First-principles data

With r2SCAN, we obtain for monoclinic Na15Pt8InH16F64 [C2] a total magnetic moment per atom of 0.00 μB per atom.
Calculations on rhombohedral NaY2Hf4C2N5 [R-3m] with PBEsol yield a total magnetic moment per atom of 0.00 μB per atom.
Calculations on rhombohedral BaNi2Cu [R3m] with r2SCAN yield a total magnetic moment per atom of 0.14 μB per atom.
With HISS, we obtain for tetragonal CoZr4N5 [I4/m] (spins alternating (110) planes) a total magnetic moment per atom of 0.00 μB per atom.